Calculated properties

formula; space group; method; remark; result
I-43m Pd16S7(110) on P21/m ZrSe3(001); -; r²SCAN+rVV10 with HSE06 band edges; this method failed a lab check: a barrier's change between two metals on one substrate; "Schottky barrier to the conduction band 0.30 eV; Schottky barrier to the valence band 0.65 eV"
TlKRb2Br6; P21/c; r²SCAN+rVV10; -; "absolute value of the nuclear quadrupole coupling constant of potassium 0.825 MHz; highest pure quadrupole resonance frequency of potassium 0.426 MHz; electric field gradient Vzz at Tl 3.61 ×10²¹ V/m²; (Vxx − Vyy)/Vzz at the Tl site 0.30"